Calculated properties

With DFT (r2SCAN), we obtain for V3Al2N (P4_132) a unit cell volume (Z = 4) of 286.5 Å³.

Calculations on Be5Hf (P6/mmm) with DFT-LDA yield a unit cell volume of 58.28 Å³ and a number of formula units Z of 1.

Calculations on La15Pt44B16 (I4mm) with DFT (r2SCAN) yield a unit cell volume of 2512 Å³ and a number of atoms in the cell of 150.

Calculations on TaSn3S5TeSe2 (Pm) with optB88-vdW yield a volume of the conventional unit cell of 310.5 Å³ and a number of formula units Z of 1.

Calculations on BaO3 (Aea2) with hybrid DFT (HSE06) yield a cell volume (16 atoms) of 271.9 Å³.

With DFT (PBEsol), we obtain for Zn2SeTe (Pmn2_1) a conventional cell volume of 200.1 Å³ and a number of formula units Z of 2.

With r2SCAN+rVV10, we obtain for Zr3Rh2IrBi3 (Imm2) a unit cell volume of 392.8 Å³ and a number of formula units Z of 2.

Calculations on Ba3Y2MoO9 (Immm) with DFT (r2SCAN) yield a volume of the conventional unit cell (60 atoms) of 930.6 Å³.

With DFT (r2SCAN), we obtain for Cs2NaNi3RhTe6 (R-3m) a unit cell volume (hexagonal axes, Z = 3) of 1145 Å³.

With PET-OMat-S (machine-learned potential), we obtain for Ta7VCr2Rh2 (Cm) a unit-cell volume of 386.8 Å³, a number of formula units Z of 2 and a volume per atom of 16.11 Å³.

Calculations on skutterudite EuRu4P12 with DFT (r2SCAN) yield a cell volume (34 atoms) of 525.3 Å³ and a volume per atom of 15.45 Å³.

With r2SCAN+U, we obtain for Al3VO6 (R3) a unit cell volume (hexagonal axes) of 267.9 Å³ and a number of formula units Z of 3.

Calculations on Pb4CGe3 (Amm2) with DFT (r2SCAN) yield a cell volume of 498.6 Å³ and a number of atoms in the cell of 16.

Calculations on WZrS3Se (P3m1) with rev-vdW-DF2 yield a unit cell volume (6 atoms) of 124.8 Å³.

With r2SCAN-L, we obtain for TiNb (Cmmm) a unit cell volume of 69.71 Å³ and a number of formula units Z of 2.

Calculations on sudburyite (PdSb) (P63/mmc) with DFT (r2SCAN) yield a unit cell volume (Z = 2) of 82.68 Å³.

Calculations on ZrIr4Sn6 (I-42m) with DFT (r2SCAN) yield a volume of the unit cell of 464.2 Å³ and a number of formula units Z of 2.

Calculations on zincblende cadmium(II) selenide with RPBE yield a cell volume V of 248.2 Å³ and a number of formula units Z of 4.

Calculations on Ba3RhO6 (C2/m) with optPBE-vdW (remark: not the ground state) yield a unit cell volume (Z = 2) of 341.5 Å³.

With r2SCAN+rVV10, we obtain for C17H13F4NO (P-1) a cell volume of 661.0 Å³ and a number of atoms in the cell of 72.

With MEAM (force field), we obtain for face-centered cubic iridium a unit-cell volume of 56.62 Å³ and a number of atoms in the cell of 4.

With DFT (r2SCAN), we obtain for HfZr3Mo4Si4 (Pm) a unit cell volume of 201.1 Å³ and a number of formula units Z of 1.

Calculations on BaPd2Ga (R-3m) with DFT (r2SCAN) yield a cell volume (hexagonal axes) of 283.6 Å³ and a number of atoms in the cell of 12.

Calculations on LiNi2IrO6 (R3) with DFT (r2SCAN) yield a volume of the conventional unit cell (hexagonal axes) of 283.5 Å³ and a number of formula units Z of 3.